Computed values

## Bi25VO40 in C2
r2SCAN meta-GGA results
shortest V–O bond length: 1.72 angstrom
shortest Bi–O bond length: 2.06 angstrom

## LiClO4 in Pnma, electrons
r2SCAN with spin–orbit coupling results
peak relaxation-time-normalized power factor at 600 K: 10 ×10¹⁰ W/(m K² s)

## Pb0.5Ba0.5TiO3/SrTi0.5Zr0.5O3 heterostructure (substrate: SrTi0.5Zr0.5O3(001))
a dielectric-dependent hybrid with spin–orbit coupling results
valence band offset ΔE_v (positive if lower in the second layer): 1.052 eV
calculated E_g(first layer): 2.604 eV
calculated E_g(second layer): 4.598 eV

## AlNi3 in No. 65
rSCAN results
remark: doubtful: it includes the strain energy of another functional's geometry
ΔE relative to Pm-3m: 85.66 meV per atom

## GaNi4Pu2Si3 in No. 115
r2SCAN meta-GGA results
Pu 6d partial density of states at the Fermi level per eV per Pu atom: 0.52
Pu 5f partial density of states at the Fermi level per eV per Pu atom: 2.11
Ni 3d partial density of states at the Fermi level per eV per Ni atom: 0.56
Ga 4s partial density of states at the Fermi level per eV per Ga atom: 0.025
Ga 4p partial density of states at the Fermi level per eV per Ga atom: 0.34
Si 3p partial density of states at the Fermi level per eV per Si atom: 0.31

## TlPbCsCl6 in No. 149, +2% biaxial strain in the (11-20) plane
r2SCAN+SOC results
calculated lowest direct bandgap: 2.532 eV

## VMnCa2O6 in No. 11, (010)-oriented surface, top layer Ca2O2, then 2 O, from the bulk band edges
r2SCAN+U results
valence band maximum below the vacuum level: 2.9 eV

## LiNbO3-type SnMgO3, Sn-on-Mg antisite (Sn_{Mg}), in the growth that favours it most
r2SCAN with HSE06 band edges results
remark: further charges may be stable
charge-state +2 formation energy (E_F at the VB maximum): -5.67 eV

## MoAs in No. 194
r2SCAN meta-GGA results
lowest zone-centre optic mode frequency (negative when imaginary): 101.0 1/cm

## open-framework Si (Si24), at 600 K
r2SCAN meta-GGA results
phonon thermal conductivity (κ_ph): 30 W m⁻¹ K⁻¹
isotopically pure lattice thermal conductivity: 30 W m⁻¹ K⁻¹
phonon thermal conductivity for a grain size of 100 nm: 13 W m⁻¹ K⁻¹
phonon thermal diffusivity D_ph: 16 mm²/s
isochoric volumetric heat capacity: 1.88 MJ/(m³ K)
C_v-weighted anharmonic phonon linewidth as % of frequency: 0.76

## Nd2H2I3Br in P3m1
r2SCAN+rVV10 shifted to the HSE06 gap results
remark: 4f levels left out
direct absorption edge (α = 1 μm⁻¹): 4.03 eV
calculated offset of the absorption onset above the band gap: 0.20 eV
direct absorption edge (α = 10 μm⁻¹): 4.13 eV
optical absorption coefficient for vertical transitions at a wavelength of 589 nm: 0.00 per μm
theoretical maximum power conversion efficiency of a 0.5 μm thick solar cell from direct absorption: 0.0 %

## BeCd4Te5 in No. 160, +1% uniaxial strain along [0001]
r2SCAN meta-GGA results
remark: without LO-TO splitting
maximum zone-center phonon frequency (no LO-TO splitting): 456 1/cm

## Co2TiSn in P63/mmc
r2SCAN meta-GGA results
volume-specific absorption cross-section σ_abs/V of a small sphere in H₂O (400–700 nm): 9.3 μm²/μm³
volume-specific absorption cross-section σ_abs/V of a small sphere in H₂O (700–1350 nm): 2.7 μm²/μm³

## Ga3La2 in No. 63
r2SCAN meta-GGA results
remark: metallic, and in good metals electrons carry most of the heat
bulk modulus divided by modulus of rigidity: 1.53
compressional wave velocity: 4.19 km/s
S-wave velocity V_S: 2.47 km/s
average sound velocity: 2.74 km/s
Θ_D: 277 K
κ_min: 0.58 W m⁻¹ K⁻¹

## SnAg3F8 in No. 21
r2SCAN meta-GGA results
magnetic moment per atom: 0.1 Bohr magnetons per atom

## InPt5As in No. 123
HSE06 hybrid DFT results
calculated energy gap including spin-orbit interaction: 0.00 eV

## Al2MnTi5 in No. 139
r2SCAN meta-GGA results
product of resistivity and electron mean free path along the least favourable axis: 33.4 ×10⁻¹⁶ Ω m²
spin polarization of the current: 20 %

## L12 Rh3Ta in No. 221
r2SCAN meta-GGA results
average linear CTE at 1000 K: 8.1 ppm/K
average linear CTE at 1300 K: 8.2 ppm/K

## stannite-type SnMgCu2S4, n-type conduction
HSE06 with spin–orbit coupling results
Seebeck coefficient at 900 K and a carrier concentration of 1e+18 cm⁻³: -454 μV/K
Seebeck coefficient at 900 K and a carrier concentration of 1e+19 cm⁻³: -263 μV/K
Seebeck coefficient at 900 K and a carrier concentration of 1e+20 cm⁻³: -113 μV/K

## AlFeF6 in No. 163
r2SCAN+U results
Fe-site V_zz: -1.95 ×10²¹ V/m²
iron electric field gradient (EFG) asymmetry parameter: 0.00
Al-site V_zz: -0.166 ×10²¹ V/m²
aluminum electric field gradient (EFG) asymmetry parameter: 0.00
magnitude of the Al quadrupole coupling constant: 0.590 MHz
highest Al NQR frequency: 0.177 MHz

## Rh2NiSc in No. 123
r2SCAN meta-GGA results
ε_2 at 0.5 eV excluding the intraband (Drude) term: 45
ε_2 at 0.75 eV excluding the intraband (Drude) term: 56
ε_2 at 1 eV excluding the intraband (Drude) term: 63
ε_2 at 1.25 eV excluding the intraband (Drude) term: 52
ε_2 at 1.5 eV excluding the intraband (Drude) term: 34
ε_2 at 2 eV excluding the intraband (Drude) term: 18

## 1T'-TaTe2 in C2/m, orbitals: Ta Te
r2SCAN+D4 results
isolated-layer ionization energy IE (work function if metallic): 4.85 eV
ΔE_vac across an isolated layer: 0.00 eV
calculated band gap increase from bulk to freestanding monolayer: 0.00 eV
isolated-layer net areal moment density m/A: 0 μB per nm²
layer exfoliation energy: 21.9 meV/Å²

## Pd2AsSe in No. 14
r2SCAN meta-GGA results
calculated electronic band gap: 0.0 eV

## Pd4Pt4Mg in No. 139, neutral Pt-site vacancy (V_{Pt}), 27-atom cell
r2SCAN meta-GGA results
mean outward relaxation of the nearest neighbours around the defect: -0.042 angstrom
maximum host-atom displacement Δr_max: 0.103 angstrom